CaSr₂Te₃ (Immm); r2SCAN+rVV10; shear modulus G 24.3 GPa; elastic modulus 60.2 GPa; Poisson's ratio 0.24; mass density 4.68 g cm⁻³; bulk modulus 38.1 GPa; universal anisotropic index 0.85